Q: What does r²SCAN give for Hf2ON2 (P1)?
A: The density of states effective mass for electrons is 0.68 mₑ, the conduction-band effective DOS at 300 K is 1.4e+19 cm^-3, the energy difference between the first and second conduction bands is 0.63 eV, the effective hole mass is 2.1 mₑ, the hole density-of-states effective mass is 3.0 mₑ and the 300 K effective density of valence-band states NV is 1.3e+20 cm^-3.

Q: What does r²SCAN with HSE06 band edges give for the BaRu/a-Al2O3 interface (remark: a learned potential made the glass; doubtful)?
A: The Schottky barrier to the valence band is 5.053 eV.

Q: What does r²SCAN+U give for Ca4Zn3FeSi8O24 (P1)?
A: The Fe local moment is 3.46 μB.

Q: What does r²SCAN give for Sc6RuP2 (P-62m)?
A: The free-carrier plasma energy without interband screening is 1.91 eV, the lowest of the three principal unscreened plasma energies is 1.65 eV, the lowest plasmon energy is 15.85 eV, the plasmonic quality factor −ε1/ε2 at 633 nm is 0.02, the solar absorptance of an opaque sample is 50 % and the daylight transmission at 10 nm thickness is 40 %.